DFT results

According to DFT-r2SCAN, Mg2BiSbN4 [Pmn21] has a cell volume of 241.3 Å³, a number of atoms in the cell of 16 and a volume per atom of 15.08 Å³.